Computed values

Within r2SCAN, Ta3N4 [Amm2, No. 38] is found to have a unit cell volume of 145.3 Å³ and a number of formula units Z of 2. BaAuSn3 [I4mm, No. 107] was studied in HSE06, where its unit-cell volume equals 285.2 Å³, its number of formula units Z equals 2 and its volume per atom equals 28.52 Å³.